Computed values

NiRhAs in Pnma; r2SCAN; imaginary dielectric function ε2 (interband only) at 3 eV: 14; imaginary dielectric function ε2 (interband only) at 5 eV: 7.5
Sc2RhGa2 in P4/mbm; r2SCAN; imaginary dielectric function ε2 (interband only) at 0.5 eV: 41; imaginary dielectric function ε2 (interband only) at 0.75 eV: 46; imaginary dielectric function ε2 (interband only) at 1 eV: 30; imaginary dielectric function ε2 (interband only) at 1.25 eV: 27; imaginary dielectric function ε2 (interband only) at 1.5 eV: 17; imaginary dielectric function ε2 (interband only) at 2 eV: 22